DFT results

Compound & Space group & System & Method & Strain normal to the (110) plane [%] \\
\hline
Al2CaTe4 & I422 & (110) biaxial strain, ε = +3% & hybrid DFT (HSE06) & -1.638 \\